{"compound": "Au4 Cu1 Mg3", "space_group": "P4/mmm", "method": "r²SCAN", "plasma energy [eV]": 7.68, "square root of the mean-square Fermi velocity [×10⁵ m/s]": 12.0, "ρ0λ product [×10⁻¹⁶ Ω m²]": 10.4, "ωp,min [eV]": 7.25, "largest principal plasma frequency [eV]": 7.88, "ρλ product along the best axis [×10⁻¹⁶ Ω m²]": 9.86}
{"compound": "Ru2 Si1", "space_group": "C2/m", "system": "(1 0 0) facet, top layer Ru, then Si", "method": "r²SCAN", "work function φ [eV]": 4.7}
{"compound": "Ag3 F3 Mo1 O3", "space_group": "R3", "method": "r2SCAN shifted to the HSE06 gap", "E_onset (direct absorption, α = 1/μm) [eV]": 3.71, "calculated absorption onset relative to the band gap [eV]": 0.39, "E_onset (direct absorption, α = 10/μm) [eV]": 3.93, "coefficient of direct absorption for 589 nm light [per μm]": 0.00, "ideal PCE at 0.5 μm absorber thickness (direct transitions only) [%]": 0.5}
{"compound": "ZrSiO4", "space_group": "I41/amd", "system": "N on O's site next to N on O's site", "method": "HSE", "remark": "the host may rearrange around N_O–N_O(+3)", "(+1/+3) charge transition level above the VBM [eV]": 1.88, "(+1/+3) charge transition level below the CBM [eV]": 4.57}
{"compound": "Au1 Ga1 Ge4 Hf1 Ir4 Ta4", "space_group": "I-4", "system": "temperature: 300", "method": "Boltzmann equation in PET-MAD, on a structure that the potential relaxed and DFT didn't", "Tr(κL)/3 at 300 K (BTE, ML interatomic potential) [W m-1 K-1]": 11.48, "largest principal value of the lattice thermal conductivity tensor at 300 K (machine learning interatomic potential, phonon BTE) [W m-1 K-1]": 12.20, "lowest directional lattice thermal conductivity at 300 K from the Boltzmann transport equation with a machine-learning interatomic potential [W m-1 K-1]": 11.12, "MLIP-based Boltzmann-transport lattice thermal conductivity anisotropy (highest/lowest direction) at 300 K": 1.10, "orientation-averaged phonon thermal conductivity at 300 K excluding phonon-isotope scattering (BTE with MLIP force constants) [W m-1 K-1]": 11.57, "mean ratio of phonon linewidth to phonon frequency at 300 K from the Boltzmann equation with MLIP force constants [%]": 0.41}
{"compound": "K2ZnPo2", "space_group": "Ibam", "method": "r2SCAN + spin-orbit coupling", "magnitude of the valence-band spin splitting [meV]": 0.00, "valence-band spin-splitting strength αv [eV Å]": 0.00, "spin splitting ΔCB [meV]": 0.00, "k-linear conduction-band spin-splitting coefficient [eV Å]": 0.00}
{"compound": "As1 Ga2 In2 P3", "space_group": "Cmm2", "system": "Cmm2 order", "method": "GGA-PBEsol", "cell volume per atom [Å³/atom]": 23}
{"compound": "Al9 Ni2 Sr1", "space_group": "P6/mmm", "system": "(11-20) facet, top layer 2 Al, then SrNi2Al3", "method": "r²SCAN", "work function φ [eV]": 3.8}
{"compound": "Mn2NiSb6", "space_group": "P-31m", "method": "r²SCAN", "magnitude of ms(Mn) with SOC [Bohr magnetons]": 3.45}
{"compound": "Sr2MgIn8", "space_group": "P4/mmm", "method": "r²SCAN", "cell volume per atom [Å³/atom]": 28}
{"compound": "In4 P1 Sb3", "space_group": "R3m", "system": "-4.5% biaxial strain in the (0001) plane, other dimensions held", "method": "PET-OMAD-S (machine-learned potential)", "minimum optical phonon frequency ω_min at the Γ point (imaginary modes negative) [cm-1]": 20.72}
{"compound": "Cu5 Lu3 S8 Tl2", "space_group": "Cm", "method": "r²SCAN", "n(Cu 3d) per atom summed over filled states": 9.7, "band center ε_3d − E_VBM of occupied Cu states [eV]": -2.19, "n(S 3p) per atom summed over filled states": 4.8, "band center ε_3p − E_VBM of occupied S states [eV]": -3.76}
{"compound": "β-Al0.25In0.25Ga1.5O3/β-Al0.5In0.5GaO3 heterostructure (substrate: β-Al0.25In0.25Ga1.5O3(−201))", "method": "a dielectric-dependent hybrid + spin-orbit coupling", "remark": "this method failed a lab check: barrier for holes", "valence-band edge of β-Al0.25In0.25Ga1.5O3 above that of β-Al0.5In0.5GaO3 [eV]": -0.251}
{"compound": "amorphous Si56B25P10Li9 oxide", "method": "r2SCAN+rVV10", "remark": "a learned potential made the glass; the cells have voids", "glass-limit thermal conductivity at 300 K from Cahill's formula [W m-1 K-1]": 1.0, "high-T Cahill-Watson-Pohl minimum thermal conductivity [W m-1 K-1]": 1.1, "longitudinal sound velocity [km s⁻¹]": 5.24, "transverse sound velocity [km s⁻¹]": 3.18}
{"compound": "InAl4BiSb4", "space_group": "Cm", "method": "r2SCAN+rVV10", "calculated direct band gap [eV]": 1.157}
{"compound": "Al2 Ga2 La1", "space_group": "P4/nmm", "method": "r²SCAN", "density of electronic states at εF [per eV per atom]": 0.37}